Tl-1201 (TlBa2CuO5)
functional: r²SCAN
CIELAB lightness L*: 43
a*: 12
chroma (C*ab): 13

hexagonal Mn4AuAlC2 (P-6m2)
functional: r²SCAN
CIELAB lightness L*: 77
a*: 2
colour coordinate b*: 4
chroma (C*ab): 4

tetragonal Ca2Ag5Zn2 (P4/mmm)
functional: r²SCAN
CIELAB lightness L*: 91
a*: 1
colour coordinate b*: 3
chroma (C*ab): 3